triclinic Sr2La8Si5CO26 in P1, No. 1
functional: r2SCAN meta-GGA
magnetic moment per formula unit: 0.00 μB

rhombohedral ZrCo3B2 in R-3m, No. 166
functional: DFT (PBE)
magnetic moment per formula unit: 0.00 μB

trigonal Ni5Ir10Au3 in P-3m1, No. 164
functional: r2SCAN meta-GGA
remark: the magnetic order is undecided
magnetic moment per formula unit: 2.40 μB

trigonal K2PtF6 in P-3m1, No. 164
functional: r2SCAN meta-GGA
magnetic moment per formula unit: 0.00 μB

tetragonal CaMg4Pb2Ge in P4/mmm, No. 123
functional: DFT (PBEsol)
magnetic moment per formula unit: 0.00 μB

GaGeBi2 in P-3m1
functional: r²SCAN+rVV10
magnetic moment per formula unit: 0.00 μB

CrNiRuGa in F-43m
functional: r2SCAN meta-GGA
magnetic moment per formula unit: 3.03 μB

monoclinic Fe7Ni in P2/m, No. 10
functional: DFT (PBEsol)
remark: another spin order may be lower
magnetic moment per formula unit: 16.70 μB

trigonal Cu3Co4Ge2 in P-3m1, No. 164
functional: r2SCAN meta-GGA
remark: another spin order may be lower
magnetic moment per formula unit: 4.23 μB

HoAl3 in P63/mmc
functional: DFT (PBE)
remark: 4f moments left out
magnetic moment per formula unit: 0.00 μB

trigonal NiTiF6 in P-31c, No. 163
functional: r²SCAN+U
magnetic moment per formula unit: 0.00 μB

trigonal LaSiI in P-3m1, No. 164
functional: optB86b-vdW
magnetic moment per formula unit: 0.00 μB

trigonal Fe2Co9Pd in P3m1, No. 156
functional: DFT (PBEsol)
remark: another spin order may be lower
magnetic moment per formula unit: 19.60 μB

monoclinic Na3AlCr2O6 in C2/m, No. 12
functional: r²SCAN+U
magnetic moment per formula unit: 0.00 μB

orthorhombic K2CaTiO4 in Pbcm, No. 57
functional: r²SCAN+rVV10
magnetic moment per formula unit: 0.00 μB

L12 Fe3Al in Pm-3m
functional: r2SCAN meta-GGA
magnetic moment per formula unit: 7.21 μB

CoGa2Se4 in I-4
functional: r2SCAN meta-GGA
magnetic moment per formula unit: 0.00 μB

orthorhombic NaMnFeF8 in Imm2, No. 44
functional: DFT (PBE)
magnetic moment per formula unit: 2.00 μB

VPt3 in Pm-3m
functional: r²SCAN+SOC
magnetic moment per formula unit: 1.37 μB

tetragonal Ba5O4 in I4/m, No. 87
functional: r²SCAN+rVV10
magnetic moment per formula unit: 0.00 μB

rhombohedral LiCaMg3N3 in R3m, No. 160
functional: r²SCAN+rVV10
magnetic moment per formula unit: 0.00 μB

orthorhombic LaFe6Ga6 in Immm, No. 71
functional: r2SCAN meta-GGA
magnetic moment per formula unit: 13.98 μB

monoclinic ScNb(PO4)2(SO4) in Cc, No. 9
functional: r²SCANh
magnetic moment per formula unit: 0.00 μB

monoclinic Na4Zn3S5 in C2, No. 5
functional: r2SCAN meta-GGA
magnetic moment per formula unit: 0.00 μB